Computed values

GaHf2(CN2)N3 (P-6m2) by r2SCAN => total spin moment 0.00 μB per formula unit
KBaFeRu3As4 (Pmm2) by r2SCAN => total spin moment 0.00 μB per formula unit
skutterudite CeRu4Sb12 by B3LYP (remark: in its own antiferromagnetic order) => total spin moment 0.00 μB per formula unit
MgNiO2 (Pmmm) by mBJ => total spin moment 0.00 μB per formula unit
Nb2WVO8 (Cmm2) by PBEsol (remark: another spin order may be lower) => total spin moment 2.31 μB per formula unit
Ta2MoO6 (P-31m) by r2SCAN (remark: other calculations of this phase find no net moment) => total spin moment 3.45 μB per formula unit
Li2HfVO4 (P4/mmm) by WC (remark: another spin order may be lower) => total spin moment 1.86 μB per formula unit
NaCuMnSe2 (P3m1) by r2SCAN (remark: other calculations of this phase find no net moment) => total spin moment 5.0 μB per formula unit
Sc7Ni2S2 (Imm2) by r2SCAN (remark: the magnetic order is undecided) => total spin moment 0.59 μB per formula unit
Y(CO3)(OH)·H2O (Cmc21) by r²SCAN+rVV10 => total spin moment 0.00 μB per formula unit
Hf21TlC14Sb13N (R3) by r2SCAN => total spin moment 0.00 μB per formula unit
Zn5O4Cl2 (P-4m2) by r²SCAN+rVV10 => total spin moment 0.00 μB per formula unit
KAuGe (P213) by r2SCAN => total spin moment 0.00 μB per formula unit
BiCu3O2(SeO3)2Cl (Pmmn) by r²SCAN+D4 => total spin moment 3.0 μB per formula unit
NaBiRu2O6 (P4mm) by revTPSS (remark: doubtful; another spin order may be lower) => total spin moment 0.81 μB per formula unit
Mo2N (I41/amd) by HSE06 => total spin moment 0.00 μB per formula unit
Co3Ni2AgIn2 (R3m) by r2SCAN (remark: another spin order may be lower) => total spin moment 6.26 μB per formula unit
Gd2CoGe2 (C2/m) by r2SCAN => total spin moment 13.68 μB per formula unit
Zn3Si2P2Se4 (I-42d) by r2SCAN => total spin moment 0.00 μB per formula unit
Y2IrGe (Amm2) by r2SCAN => total spin moment 0.00 μB per formula unit
Ba3ScInN4 (P4/nmm) by r2SCAN => total spin moment 0.00 μB per formula unit
PbLa3Se3 (C2) by r²SCAN+rVV10 => total spin moment 0.00 μB per formula unit
CuCl4 (P21/c) by r²SCAN+rVV10 (remark: the magnetic order is undecided) => total spin moment 0.00 μB per formula unit
NaBeP (P63/mmc) by HSE06 => total spin moment 0.00 μB per formula unit